According to sX-LDA, O (P4_2/mnm, no. 136) (under an applied pressure of 4 GPa) has a calculated band gap of 4.70 eV.
According to DFT (r2SCAN), Mg3Pd4Bi (R-3m, no. 166) has a calculated band gap of 0.00 eV.
According to HSE06+D3, C2H6Hg (P2_1/c, no. 14) (under an applied pressure of 1 GPa) has a calculated band gap of 5.33 eV.
At the r2SCAN+rVV10 level, BiCdSbO6 (P312) shows a calculated band gap of 1.15 eV.
According to DFT (r2SCAN), MgPt3 (P6_3/mmc, no. 194) has a calculated band gap of 0.00 eV.
Experiment gives unstrained ZnO (P63mc) a band gap of 3.2 eV (300 K). At the PBEsol+D3(BJ) level, rock-salt ZnO (Fm-3m, no. 225) (uniaxially strained by -0.5% along [111]) shows a calculated band gap of 0.97 eV.
At the hybrid DFT (HSE06) level, Cs2Na2P2S6 (C2/m) shows a calculated band gap of 3.44 eV.
According to DFT (PBEsol), In3Al2P3N2 (R3m) has a calculated band gap of 0.00 eV.
According to MGGAC, TiCoSi (Pnma, no. 62) (biaxially strained by -1.6% in the (001) plane) has a calculated band gap of 0.00 eV.
At the DFT (r2SCAN) level, Mg6RhZn (I4/mmm, no. 139) shows a calculated band gap of 0.00 eV.
According to mTASK, Cd2Zn4S3Se3 (P3m1, no. 156) (biaxially strained by -0.5% in the (10-10) plane) has a calculated band gap of 2.41 eV.
According to hybrid DFT (HSE06), CrSO4·5H2O (P-1) has a calculated band gap of 4.13 eV.
According to hybrid DFT (HSE06), CdZn2As2 (R-3m, no. 166) has a calculated band gap of 0.00 eV.
According to r2SCAN+rVV10, VTe2 (Pa-3, no. 205) has a calculated band gap of 0.46 eV.
At the hybrid DFT (HSE06) level, MnOSe (Pnma, no. 62) shows a calculated band gap of 0.48 eV.
According to hybrid DFT (HSE06), CrUS4 (P2/m, no. 10) has a calculated band gap of 1.62 eV.
At the hybrid DFT (HSE06) level, ordered Mg0.5Cd0.5Te0.25Se0.75 (P1, no. 1) shows a calculated band gap of 2.33 eV.
According to hybrid DFT (HSE06), ordered Ta0.25Nb0.75Se2 (R-3m, no. 166) has a calculated band gap of 0.00 eV.
At the hybrid DFT (HSE06) level, Y2NiTiO6 (R3, no. 146) shows a calculated band gap of 4.64 eV.
At the DFT (r2SCAN) level, Sr2ZnSn3 (P6_3/mmc, no. 194) shows a calculated band gap of 0.00 eV.
According to DFT (r2SCAN), Ca3GaN3 (R3m, no. 160) has a calculated band gap of 1.79 eV.
At the DFT (r2SCAN) level, Ca2PdPt5Al4 (Cmmm, no. 65) shows a calculated band gap of 0.00 eV.
According to hybrid DFT (HSE06), NaBa2LaTi4O12 (I4/mmm, no. 139) has a calculated band gap of 3.32 eV.
According to hybrid DFT (HSE06), NaTlAu2Te2 (P-3m1, no. 164) has a calculated band gap of 0.00 eV.